At the PBEsol level, V7Rh in I4/mmm (-2% biaxial strain in the (001) plane) (remark: doubtful: the average over energy may be far from the value at the Fermi level itself, and can even change the other way) shows a DOS near E_F (about ±0.2 eV) of 0.828 states/eV per atom.
At the HLE17 level, orthorhombic Ti3Ru in Immm (under biaxial strain of +1% in the (001) plane) shows a DOS near E_F (about ±0.2 eV) of 1.276 states/eV per atom and an avg. Fermi velocity v_F of 2.490 10⁵ m/s.
At the LDA level, Rh3PtAl4 in Pmmm shows a DOS near E_F (about ±0.2 eV) of 0.264 states/eV per atom.
According to r2SCAN, tetragonal Zr2MnIr2CuAl2 in P-4m2 has a DOS near E_F (about ±0.2 eV) of 0.390 states/eV per atom.
According to r2SCAN, tetragonal TaRhAuZn in I-4m2 has a DOS near E_F (about ±0.2 eV) of 0.929 states/eV per atom and an avg. Fermi velocity v_F of 2.357 10⁵ m/s.
According to PBEsol+D3, Au2InBi in P4/mmm (-0.75% uniaxial strain along [100]) has a DOS near E_F (about ±0.2 eV) of 0.437 states/eV per atom and an avg. Fermi velocity v_F of 9.890 10⁵ m/s.
At the vdW-DF level, infinite-layer SrCuO2 in P4/mmm (-3.6% biaxial strain in the (100) plane) shows a DOS near E_F (about ±0.2 eV) of 0.223 states/eV per atom, an avg. Fermi velocity v_F of 5.659 10⁵ m/s, a strain energy of 23.27 meV/atom and a direction-averaged in-plane stress σ_ip (positive for tension) of -7.742 GPa.
According to HSEsol, a (10-10)-oriented surface of hexagonal NbIr3 in P63/mmc (t_film = 9.6 Å) has a DOS near E_F (about ±0.2 eV) of 0.589 states/eV per atom.